Simulation summary

monoclinic K3Sm2ErSe6 in No. 12 by r²SCAN+rVV10 → minimum erbium–selenium bond distance d_min 2.86 Å, minimum samarium–selenium bond distance d_min 2.93 Å, minimum potassium–selenium bond distance d_min 3.26 Å
wurtzite CdS in P63mc, -2.25% uniaxial strain along [1-100], other dimensions held by HSE → lowest ω_opt(Γ) (< 0 if imaginary) 42.91 1/cm
HgCd2S3 in Cc, S vacancy, site 4a at 0.37 0.42 0.12, in the growth that favours it most by r²SCAN+rVV10 with HSE06 band edges (remark: further charges may be stable) → midgap formation energy 1.32 eV
ScMo2O7F in P2/c by HSE → calculated energy gap 3.96 eV
monoclinic ordered Rb0.75K0.25BF4 in No. 6 by r²SCAN → total magnetic moment per atom 0.00 μB per atom
cubic lithium aluminum nitride in No. 206, lithium on the aluminum site, in the growth environment that most promotes this defect by r²SCAN with HSE06 band edges → midgap formation energy 1.56 eV
RuO2(110)/1L-HfSe2 junction by r²SCAN+rVV10 → work of adhesion W_adh for rigid separation 0.341 J m⁻², vertical separation dz at the interface 2.365 Å, contact work function 5.462 eV, vacuum level change (sheet-covered minus bare surface) 0.037 eV
orthorhombic Y2Pt3P in No. 69 by r²SCAN → volume-specific absorption cross-section σ_abs/V of a small sphere in H₂O (400–700 nm) 18 μm²/μm³, volume-specific absorption cross-section σ_abs/V of a small sphere in H₂O (700–1350 nm) 4.3 μm²/μm³
monoclinic Ta3Nb2Mo in No. 11 by r²SCAN → volume-specific absorption cross-section σ_abs/V of a small sphere in H₂O (400–700 nm) 13 μm²/μm³, volume-specific absorption cross-section σ_abs/V of a small sphere in H₂O (700–1350 nm) 4.5 μm²/μm³
rhombohedral V2PTe2 in No. 166 by r²SCAN+rVV10 → largest sphere-integrated spin magnetisation 1.34 Bohr magnetons
rhombohedral KReF6 in No. 166 by GGA-PBEsol (remark: doubtful: the average over energy may be far from the value at the Fermi level itself, and can even change the other way) → density of states within about 0.2 eV of the Fermi energy 0.959 states/eV per atom
orthorhombic CaIn2Te4 in No. 66 by r²SCAN and r²SCAN+rVV10 → frequency of the highest polar LO mode 190 1/cm
BaPd5Sn3 in Cmcm by r²SCAN → unscreened intraband plasma energy 3.21 eV, smallest principal value of unscreened ħω_p 2.85 eV, energy of the lowest plasmon mode 11.24 eV, plasmonic FOM (−Re ε/Im ε) at 633 nm 0.41, solar absorptivity of the opaque material 38 %, visible transmittance T_vis at a film thickness of 10 nm 33 %
orthorhombic MoCr2Ir5 in No. 42 by r²SCAN → mean-field transition temperature TMF 1240 K, Weiss temperature θW -830 K, bandwidth of spin-wave excitations 371 meV
orthorhombic Rb2PtSe2 in No. 71, for T = 300 K by r²SCAN+rVV10 → third- to second-order force ratio F3/F2 in percent at classical thermal displacements 21, percentage of the inverse lifetime of heat-carrying phonons due to four-phonon collisions 12, coherence contribution to lattice thermal conductivity in percent 3
triclinic (C2H6)(CH4)(HCl)2(PBrF2) in No. 1 by HSE → calculated direct band gap 6.28 eV
monoclinic CsTi3O(PO4)(P2O7)2 in No. 8 by r²SCAN (remark: signs depend on the cell's orientation) → second-harmonic generation coefficient d11 4.38 pm/V, second-harmonic generation coefficient d12 -2.98 pm/V, second-harmonic generation coefficient d33 -1.11 pm/V, second-harmonic generation coefficient d31 0.94 pm/V, second-harmonic generation coefficient d32 0.85 pm/V, second-harmonic generation coefficient d13 0.23 pm/V
La2RuPt3P4 in P-4m2, neutral La vacancy, 30-atom cell, from the pure elements by r²SCAN → E_form 4.60 eV
rhombohedral KAg2InCl6 in No. 146 by r²SCAN+rVV10 → electron density-of-states effective mass 0.43 m_0, Nc at 300 K 7.2e+18 per cm³, energy offset of the second conduction band from the first 1.74 eV, effective mass of holes 2.4 m_0, mh* (DOS) 9.7 m_0, VB effective density of states at 300 K 7.6e+20 per cm³
PtVO4 in C2/m by r²SCAN+U → κL along a at 300 K (BTE, r2SCAN+U) 10.53 W/m·K, κ_lat,b (300 K, BTE, r²SCAN+U) 13.74 W/m·K, c-axis lattice thermal conductivity at 300 K from the Boltzmann transport equation with r2SCAN+U 25.29 W/m·K, maximum directional κL at 300 K from the r2SCAN+U phonon Boltzmann transport equation 26.20 W/m·K, MFP above which phonons contribute half of κL at 300 K from the Boltzmann transport equation with r²SCAN+U 85.9 nm, orientation-averaged κph at 300 K with all elements monoisotopic (Boltzmann transport, r2SCAN with a Hubbard U correction) 16.76 W/m·K
C8H7ClO2Ru in P21/c by r²SCAN+rVV10 → hull distance 187 meV per atom, cohesive energy per atom 5.10 eV/atom, mass per unit volume 2.06 g/cc
stannite Ag2CdSnS4, cadmium on the silver site, in the growth environment that most promotes this defect by r²SCAN+rVV10 with HSE06 band edges (remark: further charges may be stable) → formation energy at the VBM for charge state +1 -0.52 eV, formation energy at the VBM for charge state 0 0.77 eV
rhombohedral Cu2Cr3SnS8 in No. 166 by r²SCAN → mean Bader atomic volume of copper 13.8 Å^3, mean Bader atomic volume of chromium 9.6 Å^3, mean Bader atomic volume of tin 14.1 Å^3, mean Bader atomic volume of sulfur 22.6 Å^3
monoclinic Hf(AsO4)F in No. 12 by HSE → calculated direct band gap 6.85 eV, calculated Eg^SOC 6.80 eV, calculated Eg^dir (with SOC) 6.85 eV
monoclinic RbAuSeS2 in No. 15 by r²SCAN+rVV10 → electric field gradient Vzz at Rb 2.50 ×10²¹ V/m², (Vxx − Vyy)/Vzz at the Rb site 0.40, Rb quadrupolar coupling constant CQ (absolute value) 8.05 MHz, highest-frequency Rb NQR line 4.13 MHz, electric field gradient Vzz at Se -65.2 ×10²¹ V/m², (Vxx − Vyy)/Vzz at the Se site 0.34
hexagonal Mg3Ag in No. 194 by r²SCAN → density of states at the Fermi level 0.29 per eV per atom
elpasolite Cs2NaHoCl6 by r²SCAN+rVV10 → energy separation ΔE to the next valence band 0.00 eV
monoclinic GdMoO4Cl in No. 12 by r²SCAN → total magnetic moment per atom 0.00 μB per atom
TmVO4 in I41/amd by r²SCAN (remark: 4f levels left out) → hull distance 0.0 meV per atom, mass per unit volume 6.15 g/cc
orthorhombic K6FeCl8 in No. 71 by r²SCAN+U+rVV10 shifted to the HSE06 gap → direct absorption onset at α = 10 μm⁻¹ 5.80 eV, α_dir(589 nm) 0.00 per μm, ideal PCE at 0.5 μm absorber thickness (direct transitions only) 0.0 %
tetragonal CuMg2AlTe4 in No. 82, nickel replacing copper by the study of a defect (r²SCAN+rVV10, along one configuration coordinate) → RT width of the acceptor PL band 0.22 eV, Huang-Rhys factor of the defect 5.4
hexagonal Ti4SnC2As in No. 187 by r²SCAN → average Bader charge of Ti 1.55 e, average Bader charge of Sn -0.88 e, average Bader charge of C -2.06 e, average Bader charge of As -1.19 e